Calculated properties

Al3GaN4 (No. 8), Mg-for-Ga substitution (Mg(Ga))
functional: DD-RSH-CAM
remark: further charges may be stable
transition level above valence band (0/-1): 1.18 eV
transition level below conduction band (0/-1): 4.47 eV